{"formula": "C18H14BrN", "sg": "P1", "xc": "r2SCAN+rVV10", "unit-cell volume (Z = 2) [Å³]": 704.5}
{"formula": "C₈H₈O₆Zn", "sg": "C2/c", "xc": "r2SCAN+rVV10", "unit-cell volume [Å³]": 844.6, "number of atoms in the cell": 92, "volume per atom [Å³]": 9.180}
{"formula": "InAl4P5", "sg": "Imm2", "xc": "GFN1-xTB (tight binding)", "unit-cell volume [Å³]": 448.5, "number of formula units Z": 2}
{"formula": "stannite-type Ag₂ZnSnS₄", "xc": "PBEsol+U", "unit-cell volume [Å³]": 353.8, "number of formula units Z": 2}
{"formula": "enargite-type Cu₃PSe₄", "xc": "r2SCAN meta-GGA", "unit-cell volume [Å³]": 326.3, "number of formula units Z": 2}
{"formula": "ScRh2NiB", "sg": "P4/mmm", "xc": "PET-OMat-S (machine-learned potential)", "unit-cell volume [Å³]": 66.26, "number of formula units Z": 1}
{"formula": "Co3 Fe2 Ni3", "sg": "Pmmm", "xc": "PET-OMat-S (machine-learned potential)", "unit-cell volume (Z = 1) [Å³]": 87.98}
{"formula": "Li6 Si1 Te8 W1", "sg": "P4̄2m", "xc": "PET-MAD-S 1.6 (machine-learned potential)", "unit-cell volume (16 atoms) [Å³]": 575.4}